DFT results

r2SCAN+rVV10 run on Y₄GeAsTe₂ in No. 10 finished: cell volume V = 216.0 Å³, number of atoms in the cell = 8, volume per atom = 27.00 Å³
LDA run on C₁₀H₈N₂S in No. 2 finished: cell volume V = 383.0 Å³, number of atoms in the cell = 42
r2SCAN+D3(BJ) run on vanadium disulfide (VS₂) in No. 166 finished: cell volume V (hexagonal axes, 9 atoms) = 160.3 Å³
PBE run on germanium diselenide (GeSe₂) in No. 122 finished: cell volume V = 352.3 Å³, number of atoms in the cell = 12
BLYP+D3 run on Ga₄Sb₃As in No. 8 finished: cell volume V (16 atoms) = 466.8 Å³
r2SCAN+rVV10 run on Sn₄Ti₇ in No. 166 finished: cell volume V (hexagonal axes) = 627.0 Å³, number of formula units Z = 3
r2SCAN run on CuBa₂AsO in No. 11 finished: cell volume V (10 atoms) = 246.1 Å³, volume per atom = 24.61 Å³
r2SCAN run on Ga₈Au₂Rh in No. 12 finished: cell volume V = 386.5 Å³, number of atoms in the cell = 22, volume per atom = 17.57 Å³
SevenNet-0 (machine-learned potential) run on Ge₂Si in No. 119 finished: cell volume V (Z = 4) = 268.7 Å³
HSE06 run on Ga₂MgSiAs₄ in No. 121 finished: cell volume V (16 atoms) = 371.0 Å³, volume per atom = 23.19 Å³
PET-MAD-S 1.6 (machine-learned potential) run on SnZnPb₃S₅ in No. 107 finished: cell volume V (Z = 2) = 508.4 Å³, volume per atom = 25.42 Å³
LDA run on GeSi₇ in No. 25 finished: cell volume V (8 atoms) = 158.5 Å³
r2SCAN+rVV10 run on NiZnLa₂S₆ in No. 19 finished: cell volume V = 830.0 Å³, number of atoms in the cell = 40
r2SCAN run on RuK₂SbO₆ in No. 123 finished: cell volume V = 121.0 Å³, number of atoms in the cell = 10
r2SCAN run on PdThLu₆Ge₂Si₁₀ in No. 6 finished: cell volume V (Z = 1) = 379.2 Å³
LDA run on CrGe₂S₃ in No. 71 finished: cell volume V = 206.5 Å³, number of formula units Z = 2
PBE run on sodium bismuth sulfide (NaBiS₂) in No. 43 finished: cell volume V (Z = 8) = 784.5 Å³
AM05 run on GeSb₂SeTe₃ in No. 44 finished: cell volume V = 429.6 Å³, number of formula units Z = 2
LDA run on AlGaIn₂Sb₄ in No. 25 finished: cell volume V = 246.5 Å³, number of formula units Z = 1
PBE+D3 run on B1 magnesium sulfide finished: cell volume V = 140.1 Å³, number of atoms in the cell = 8
SCAN run on delta-Al₃Pd₂ finished: cell volume V = 77.93 Å³, number of formula units Z = 1
r2SCAN run on In₄NPAs₂ in No. 156 finished: cell volume V (8 atoms) = 194.9 Å³
PBEsol run on beryllium telluride (BeTe) in No. 136 finished: cell volume V (Z = 4) = 185.8 Å³
LDA run on NbHfC₂ in No. 123 finished: cell volume V (Z = 1) = 45.28 Å³
r2SCAN run on Pt₆PdMg₅ in No. 71 finished: cell volume V (Z = 2) = 369.1 Å³, volume per atom = 15.38 Å³
r2SCAN run on MgLa₂O₄ in No. 57 finished: cell volume V = 404.6 Å³, number of atoms in the cell = 28
PET-OMat-S (machine-learned potential) run on MnCo3 in Pm-3m finished: cell volume V (Z = 1) = 41.39 Å³
PBEsol run on MgPtPdGa in Pmmm finished: cell volume V = 59.02 Å³, number of formula units Z = 1
r2SCAN run on PbAg₂KTe₄ in No. 107 finished: cell volume V = 483.0 Å³, number of formula units Z = 2
SevenNet-l3i5 (machine-learned potential) run on Pd₃Pt₃Sc₂ in No. 47 finished: cell volume V (Z = 1) = 129.0 Å³, volume per atom = 16.12 Å³
r2SCAN run on ZnRh₂Y₄ in No. 123 finished: cell volume V = 163.1 Å³, number of atoms in the cell = 7, volume per atom = 23.30 Å³
PBEsol run on Heusler SnCo₂Ti finished: cell volume V = 216.7 Å³, number of atoms in the cell = 16, volume per atom = 13.54 Å³